crystal	symmetry	theory	energy of formation [eV per atom]
Bi1 Pd2 Y1	Pmmn, No. 59	r²SCAN	-0.77
Mo4 Sc1 W1	C2/m, No. 12	r²SCAN	0.04